[r²SCAN] tetragonal TiRh2Sn in I4/mmm: formation energy = -0.8 eV per atom
[r2SCAN+rVV10] monoclinic PbGa2Br2Cl2 in C2/m: mean Bader basin volume (Pb) = 24.2 Å³, mean Bader basin volume (Ga) = 23.5 Å³, mean Bader basin volume (Br) = 38.3 Å³, mean Bader basin volume (Cl) = 31.1 Å³
[r2SCAN+D3(BJ)] tetragonal PICl6 in P-42_1m, P = 8 GPa: median energy of the optical transitions = 7.750 eV
[r2SCAN + spin-orbit coupling] rhombohedral yttrium scandate in R-3, electron carriers: Seebeck coefficient at 300 K (doping 1e+18 per cm³) = -703 μV/K, Seebeck coefficient at 300 K (doping 1e+19 per cm³) = -505 μV/K, Seebeck coefficient at 300 K (doping 1e+20 per cm³) = -309 μV/K, Seebeck coefficient at 300 K (doping 1e+21 per cm³) = -132 μV/K
[r2SCAN + spin-orbit coupling] orthorhombic BaSrMgP2 in Cmc2_1, hole transport: Seebeck coefficient at 300 K (doping 1e+18 per cm³) = 488 μV/K, Seebeck coefficient at 300 K (doping 1e+19 per cm³) = 294 μV/K, Seebeck coefficient at 300 K (doping 1e+20 per cm³) = 129 μV/K, Seebeck coefficient at 300 K (doping 1e+21 per cm³) = 56 μV/K
[r2SCAN+rVV10] triclinic C16H13N3S in P-1: hole mass (along b) = 4.5 m_e, hole mass (at 18° from [1−11]) = 35 m_e
[mBEEF] tetragonal PtAl4Sn in P4/mmm: density of states within about 0.2 eV of the Fermi level = 0.265 states/eV per atom
[HSE] zinc-blende GaN in F-43m: computed least direct gap = 3.00 eV, computed band gap with spin-orbit coupling = 3.00 eV, density = 6.11 g/cm³, energy above competing phases = 10 meV/atom; vs expt.: band gap = 3.3 eV (zincblende, extrapolated to 0 K), band gap = 3.3 eV (zincblende, 0 K, direct), density = 6.095 g/cm³ (zincblende)
[r²SCAN] monoclinic lithium metavanadate in Cm: lowest optical phonon at the zone centre (negative if imaginary) = 37.82 cm⁻¹, mean electronic relative permittivity = 2.791, long-wavelength refractive index (mean over directions) = 1.671
[r2SCAN, from the optical spectrum] monoclinic Ba6Ti7Ta9O42 in Cm: plasma energy of the free electrons = 0.95 eV
[r2SCAN+U] rhombohedral TiVO3 in R-3, paired Ti-on-V and V-on-Ti antisites, charge: 0: energy to exchange two nearby atoms = 0.78 eV
[r2SCAN+rVV10 shifted to the HSE06 gap] tetragonal ordered Rb0.2K0.8Br in I4/mmm: refractive index at long wavelengths = 1.61, electronic permittivity = 2.59, refractive index at 589 nm = 1.63, birefringence at long wavelengths = 0.000, birefringence at 589 nm = 0.000, Abbe number = 39
[r2SCAN+U] HfVO4 in C2/m, (110) surface, ending in O over O and V, from the bulk band edges: surface electron affinity = 4.3 eV
[r²SCAN] Cu2As/GaAs(100) metal-semiconductor junction: interface energy = 0.40 J/m²
[r2SCAN+U+rVV10] monoclinic BiCuNi2O6 in C2/m: volume = 11 Å³ per atom
[r²SCAN] orthorhombic LaHfCo6B4 in Pmmm: quadrupole coupling size (Hf) = 326 MHz, highest NQR line (Hf) = 69.3 MHz
[r²SCAN] tetragonal SrCaLa2Rh in P4/mmm: electrons per atom (filled shells, La 5d) = 2.3, band centre from the Fermi level (filled shells, La 5d) = -1.46 eV, electrons per atom (filled shells, La 4f) = 0.2, band centre from the Fermi level (filled shells, La 4f) = -1.85 eV, electrons per atom (filled shells, Rh 4d) = 8.4, band centre from the Fermi level (filled shells, Rh 4d) = -2.77 eV
[r²SCAN] Ce3UN6 in R-3: electron mass (along c) = 30 m_e
[r²SCAN] monoclinic strontium pyroniobate in C2/m: elastic constant (C11) = 108 GPa, elastic constant (C12) = 65.0 GPa, elastic constant (C13) = 71.7 GPa, elastic constant (C22) = 99.4 GPa, elastic constant (C23) = 70.3 GPa, elastic constant (C33) = 103 GPa
[r²SCAN] cubic GdRh2 in Fd-3m: mean Bader charge (Gd) = 1.49 e, mean Bader charge (Rh) = -0.74 e
[r²SCAN] rhombohedral Sr4MgZn2 in R-3m: interband ε2 (0.5 eV) = 107, interband ε2 (0.75 eV) = 48, interband ε2 (1 eV) = 23, interband ε2 (1.25 eV) = 13, interband ε2 (1.5 eV) = 8.9, interband ε2 (2 eV) = 7.5
[r²SCAN] orthorhombic Ni2RhGe in Fmmm: electrons per atom (filled shells, Ge 4p) = 2.9, band centre from the Fermi level (filled shells, Ge 4p) = -4.81 eV
[r²SCAN] thortveitite-type indium germanate in C2/m: hole mass (at 9° from a) = 1.5 m_e, hole mass (at 9° from the normal to the ab plane) = 7.3 m_e, hole mass (along b) = 7.3 m_e
[r²SCAN] monoclinic Sb7O5F11 in C2: hole mass (along a) = 7.0 m_e, hole mass (normal to the ab plane) = 15 m_e, hole mass (along b) = 17 m_e